compound; symmetry; system; method; result
double perovskite Sr2YbIrO6; -; -; r2SCAN; "ρλ product along the least favorable axis 109 ×10⁻¹⁶ Ω m²; spin polarization of the current -100 %"
1T-chromium ditelluride; #164; -; r2SCAN+rVV10; exfoliation energy (E_exf) 27.5 meV Å⁻²
Cu1 Ge2 Mg2; #12; -; r2SCAN; "C44 18.9 GPa; C55 57.2 GPa; C66 28.0 GPa; C15 18.9 GPa; C25 10.8 GPa; C35 -11.7 GPa"
lanthanum orthotellurate; #19; electrons in the conduction band; r2SCAN + SOC; "maximum power factor per unit relaxation time (PF/τ) at 300 K 3.2 ×10¹⁰ W/(m K² s); maximum power factor per unit relaxation time (PF/τ) at 600 K 7.8 ×10¹⁰ W/(m K² s); maximum power factor per unit relaxation time (PF/τ) at 900 K 11 ×10¹⁰ W/(m K² s)"
Ir2 Zr1; #141; -; r2SCAN; DOS at the Fermi level 0.52 per eV per atom
beta-lead tellurite; -; -; r2SCAN; "B/G 1.71; longitudinal acoustic velocity 2.94 km/s; speed of sound (transverse waves) 1.69 km/s; v_m 1.87 km/s; Θ_D 216 K; κ_L,min 0.53 W/(m K)"
Ba5 Bi2 O1 Se1; #123; electrons in the conduction band; HSE06 + SOC; "Seebeck coefficient (1e+19 cm⁻³ doping, 900 K) -286 μV K⁻¹; Seebeck coefficient (1e+20 cm⁻³ doping, 900 K) -164 μV K⁻¹; Seebeck coefficient (1e+21 cm⁻³ doping, 900 K) -109 μV K⁻¹"
B2 In2 O4 S1 Se1; #8; -; PBEsol; low-frequency dielectric constant 12.1